At the r²SCAN level, CuNb2PS2 (P-6m2) shows a net magnetization of 0.00 μB per atom.
At the r²SCAN level, LiTi3P4 (R-3m) shows a net magnetization of 0.00 μB per atom.
According to r²SCAN, SrZnF4 (I41/a) has a net magnetization of 0.00 μB per atom.
According to GGA-PBE, BaNi2(PO4)2 (R-3) has a net magnetization of 0.00 μB per atom.
According to GGA-PBE, Li2Zn3Si (P63/mmc) has a net magnetization of 0.00 μB per atom.
According to r²SCAN, KH2PO3S (Cm) has a net magnetization of 0.00 μB per atom.
At the r2SCAN+U level, TiTa2O6 (C2/m) shows a net magnetization of 0.00 μB per atom.
According to r²SCAN, ZrTiTaB6 (P-6m2) has a net magnetization of 0.00 μB per atom.
At the GGA-PBEsol level, BaPdAl (P4/nmm) shows a net magnetization of 0.00 μB per atom.
According to r²SCAN, BeAuScS3 (P-3m1) has a net magnetization of 0.00 μB per atom.
At the r2SCAN+rVV10 level, KMn4P3 (P4/mmm) shows a net magnetization of 0.00 μB per atom.
According to RPBE, a 2D sheet of rhombohedral chromium(III) chloride (2 layers) has a net magnetization of 0.75 μB per atom.
According to r2SCAN+rVV10, Ba2NH (R-3m) has a net magnetization of 0.00 μB per atom.
At the HSE level, HfSnO4 (P2/c) shows a net magnetization of 0.00 μB per atom.
According to vdW-DF-cx, orthorhombic silicon disulfide has a net magnetization of 0.00 μB per atom.
At the r2SCAN+rVV10 level, Tl4TiS4 (P21/c) shows a net magnetization of 0.00 μB per atom.
According to HSE, SrCdO2 (R-3m) has a net magnetization of 0.00 μB per atom.
According to r²SCAN, NaRhGeO4 (Pnma) has a net magnetization of 0.00 μB per atom.
At the r²SCAN level, Tl2PdSe2 (Pbam) shows a net magnetization of 0.00 μB per atom.
At the r2SCAN+D4 level, LaYO2I2 (P4mm) shows a net magnetization of 0.00 μB per atom.
At the GGA-PBEsol level, Li2Fe3Ni9P7 (P-6) (remark: the magnetic order is undecided) shows a net magnetization of 0.00 μB per atom.
According to r2SCAN+D4, ThTeI2 (C2/m) has a net magnetization of 0.00 μB per atom.
According to GGA-PBE, La2LuMnO6 (P21/c) has a net magnetization of 0.00 μB per atom.
At the r²SCAN level, NaCa2TiO4 (Cmmm) shows a net magnetization of 0.00 μB per atom.
At the GGA-PBE level, Ta2RePd (P4/mmm) shows a net magnetization of 0.00 μB per atom.
At the r²SCAN level, silver oxide (P42/mnm) shows a net magnetization of 0.00 μB per atom.
According to r2SCAN+rVV10, (C2H8N)2(Br2)Cl2 (C2/m) has a net magnetization of 0.00 μB per atom.
At the HSE level, InPS4 (I-4) shows a net magnetization of 0.00 μB per atom.
At the r²SCAN level, Hf2CuH3 (P4/nmm) shows a net magnetization of 0.00 μB per atom.
At the GGA-PBE level, Th3Pd3Hg (R-3) shows a net magnetization of 0.00 μB per atom.
At the r²SCAN level, CaIn2Ge2 (I4/mmm) shows a net magnetization of 0.00 μB per atom.
According to r²SCAN, RhPtAg2Cd4 (P4/mmm) has a net magnetization of 0.00 μB per atom.